{"formula": "Ca2Ga", "sg": "P-62m", "xc": "DFT (r2SCAN)", "D(E_F) [per eV per atom]": 0.75}
{"formula": "gamma-germanium nitride", "xc": "DFT (r2SCAN)", "ρ_calc [g cm⁻³]": 6.56, "energy above the convex hull of competing phases [meV/atom]": 108, "cohesive energy [eV per atom]": 4.46, "experiment": "density 6.57 g/cm³ (γ, spinel)"}
{"formula": "SnInTlBr6", "sg": "P312", "case": "Mössbauer signal from 119Sn nuclei", "xc": "r²SCAN+rVV10", "δ(Sn) relative to CaSnO3 or SnO2 [mm/s]": 4.27, "quadrupolar splitting for Sn [mm/s]": -0.13, "zz component of the Sn electric-field-gradient tensor in its principal axis system [×10²¹ V/m²]": 1.60, "tin electric field gradient (EFG) asymmetry parameter": 0.00}
{"formula": "IrCaNaH6", "sg": "F-43m", "case": "(110)-oriented surface, 2 H termination above NaCaIrH2, from the bulk band edges", "xc": "hybrid DFT (HSE06)", "valence band maximum below the vacuum level [eV]": 7.0}
{"formula": "Pd2MgF8", "sg": "C2/m", "xc": "DFT (r2SCAN)", "Pd–F nearest-neighbor distance [Å]": 1.92, "Mg–F nearest-neighbor distance [Å]": 1.95}
{"formula": "HgCu2GeSeS3", "sg": "Cm", "xc": "r²SCAN shifted to the HSE06 gap", "calculated absorption edge offset above E_g [eV]": 0.01, "E_onset (direct absorption, α = 10/μm) [eV]": 1.98, "direct-transition absorption coefficient α(589 nm) [per μm]": 12, "ideal solar cell efficiency for a 0.5 μm thick absorber with direct absorption only [%]": 30.3}
{"formula": "VCu3SeS3", "sg": "R3m", "xc": "DFT (r2SCAN)", "vibrational free energy F_vib at T = 50 K [meV/atom]": 41, "vibrational free energy F_vib at T = 100 K [meV/atom]": 37, "vibrational free energy F_vib at T = 200 K [meV/atom]": 22, "vibrational free energy F_vib at T = 298 K [meV/atom]": -4, "vibrational free energy F_vib at T = 600 K [meV/atom]": -123, "vibrational free energy F_vib at T = 1000 K [meV/atom]": -340}
{"formula": "monoclinic gallium oxide", "case": "pair made of S incorporated on the O sublattice and Ti incorporated on the Ga sublattice (SO–TiGa)", "xc": "DFT (r2SCAN)", "remark": "S_O–Ti_Ga(+5) may not be converged; S_O(+4) may not be converged; the host may rearrange around S_O(+4)", "binding energy E_b for S_O^+4 + Ti_Ga^+1 ⇌ (S_O–Ti_Ga)^+5 (energy released on pairing) [eV]": -1.17}